DFT results

When La2BiSb (R-3m) is calculated with r²SCAN+rVV10, the ε_1 at 633 nm is 9.5 and the imaginary part of the dielectric constant at a wavelength of 633 nm is 9.2.

We ran r²SCAN with HSE06 band edges on Lu vacancy in M-type LuTaO4 (C2/c) (in the growth that favours it most) and found that its defect formation energy ΔH_D,q (q = +3, E_F = E_V) is 3.84 eV, its defect formation energy ΔH_D,q (q = +2, E_F = E_V) is 3.87 eV, its defect formation energy ΔH_D,q (q = +1, E_F = E_V) is 5.15 eV, its defect formation energy ΔH_D,q (q = -1, E_F = E_V) is 7.78 eV and its defect formation energy ΔH_D,q (q = -3, E_F = E_V) is 10.38 eV.

We ran r²SCAN on LaScGa₂Al₂ (#164) and found that its V_zz at the La nucleus is -4.82 ×10²¹ V/m², its La-site field-gradient asymmetry parameter is 0.00, its magnitude of the La quadrupole coupling constant is 24.0 MHz, its highest nuclear quadrupole resonance frequency of lanthanum is 5.15 MHz, its V_zz at the Sc nucleus is -1.56 ×10²¹ V/m² and its Sc-site field-gradient asymmetry parameter is 0.00.

When BaAg₂PbCl₆ (#146) is calculated with r²SCAN+rVV10, the calculated band-gap energy is 3.00 eV.

We ran HSE on TlAg2CrCl8 (P2/m) and found that its calculated smallest valence-to-conduction band separation at the same k-point is 1.43 eV and its calculated SOC-corrected band gap is 1.44 eV.

We ran r²SCAN+U+rVV10 on NaCa2TiCl8 (P2/m) and found that its formation enthalpy is -2.32 eV per atom.

When substitutional Mg on the Ga site (MgGa) in InGa₂As₃ (#9) (under growth conditions most conducive to the defect, on the 4a site at (0.5, 0.25, -0.0)) is calculated with r²SCAN+rVV10 with HSE06 band edges, the defect formation energy ΔH_D,q (q = 0, E_F = E_V) is 0.91 eV and the defect formation energy ΔH_D,q (q = -1, E_F = E_V) is 0.92 eV.

We ran r²SCAN+rVV10 on In₆Al₆SbAs₁₁ (#17) and found that its average volume per atom is 25.7 Å³/atom.